With HSE06 with spin–orbit coupling, we obtain for InAs0.125P0.875/Zn0.3125Mg0.6875Se on InP(110) a valence band offset Ev(first layer) − Ev(second layer) of 1.16 eV, a calculated band gap of the first layer of 1.24 eV and a calculated band gap of the second layer of 2.97 eV.

With SCAN, we obtain for CaV₂O₄ [Fd-3m] a net spin moment of 0.57 μB/atom.

With r2SCAN+D3(BJ)-ATM, we obtain for YGe₂TaO₈ [I-4] a conduction-band effective mass of 1.70 m₀.

With HSE, we obtain for InTe-II (+4.5% [001]/[110] shear strain) (remark: without LO-TO splitting) a maximum zone-center phonon frequency (no LO-TO splitting) of 82 cm⁻¹.